First-principles data

beta-CsBiS2 by r2SCAN+rVV10 -> unit cell volume 531.7 Å³, number of formula units Z 4
CuAu-ordered InGaP2 by PBE+D3 -> unit cell volume 93.06 Å³, number of formula units Z 1
NaVO2 [R-3m] by DFT-PBEsol (remark: not the ground state) -> unit cell volume (hexagonal axes, Z = 3) 122.5 Å³
quaternary Heusler MnRhCoSn [F-43m] by DFT-PBEsol -> unit cell volume 224.4 Å³, number of atoms in the cell 16
K3As2Br6Cl3 [P-3m1] by r2SCAN+rVV10 -> unit cell volume (14 atoms) 418.6 Å³
thallium hexafluorogermanate (Tl2GeF6) [P-3m1] by PBE0 -> unit cell volume 153.7 Å³, number of atoms in the cell 9
SrCaZnP2 [Cmc21] by DFT-PBEsol -> unit cell volume (Z = 4) 452.3 Å³
CsNdNb2O7 [P4/mmm] by DFT-r2SCAN -> unit cell volume (11 atoms) 171.2 Å³, volume per atom 15.56 Å³
lutetium carbodiimide (Lu2(CN2)3) [R-3c] by DFT-HSE06 -> unit cell volume (hexagonal axes) 1018 Å³, number of formula units Z 6
ordered CuIn0.5Al0.5O2 [C2/m] by DFT-PBE -> unit cell volume 198.0 Å³, number of atoms in the cell 16
TiV2Rh9 [P-3m1] by GAM -> unit cell volume (Z = 1) 168.6 Å³
Sc5B [C2/m] by DFT-PBEsol -> unit cell volume 251.7 Å³, number of atoms in the cell 12, volume per atom 20.98 Å³
magnesium orthogermanate (Mg2GeO4) [Fd-3m] by MACE-MPA-0 (machine-learned potential) -> unit cell volume (56 atoms) 587.8 Å³, volume per atom 10.50 Å³
Bi2AsS2 [C2/m] by DFT-r2SCAN -> unit cell volume 531.4 Å³, number of formula units Z 4, volume per atom 26.57 Å³
PaPuO4 [R-3m] by DFT-r2SCAN -> unit cell volume (hexagonal axes, 18 atoms) 244.4 Å³
ordered TaAs0.5P0.5 [Imm2] by SevenNet-0 (machine-learned potential) -> unit cell volume 135.1 Å³, number of atoms in the cell 8
YGeNO2 [Imma] by DFT-r2SCAN -> unit cell volume (Z = 4) 215.3 Å³
ScFeC2 [Amm2] by MACE-MPA-0 (machine-learned potential) -> unit cell volume (Z = 2) 84.67 Å³
ZnNbO3F [P21/m] by r2SCAN+U -> unit cell volume (Z = 2) 147.0 Å³
π-erbium orthoborate by r2SCANh -> unit cell volume (Z = 12) 631.2 Å³, volume per atom 10.52 Å³
CdVF4 [P2/c] by DFT-r2SCAN -> unit cell volume 162.4 Å³, number of formula units Z 2
CaPbTi2O6 [P4/mmm] by SevenNet-0+D3(BJ) (machine-learned potential) -> unit cell volume (Z = 1) 118.9 Å³
GaAlAs2 [P3m1] by DFT-HSE06 -> unit cell volume 275.3 Å³, number of formula units Z 3
ZrNbAl [P2/m] by DFT-r2SCAN -> unit cell volume (30 atoms) 558.6 Å³
LaMgSi [P4/nmm] by DFT-PBE -> unit cell volume (6 atoms) 146.0 Å³
cerium(IV) silicate (CeSiO4) [I41/amd] by DFT-r2SCAN -> unit cell volume 305.0 Å³, number of atoms in the cell 24, volume per atom 12.71 Å³
Mg2HgO3 [P4/nmm] by DFT-r2SCAN -> unit cell volume (12 atoms) 137.8 Å³
ordered Al0.75Ga0.25Te0.5Se0.25S0.25 [Cm] by HSE06+D3(BJ) -> unit cell volume 416.5 Å³, number of atoms in the cell 16, volume per atom 26.03 Å³
VSi [P213] by MACE-MPA-0 (machine-learned potential) -> unit cell volume (8 atoms) 106.1 Å³
Ta3InB [Pm-3m] by DFT-PBEsol -> unit cell volume (Z = 1) 82.71 Å³
Pd3S8 [P-1] by DFT-r2SCAN -> unit cell volume (11 atoms) 204.8 Å³
HgThF6 [P21/m] by DFT-PBEsol -> unit cell volume (Z = 2) 214.2 Å³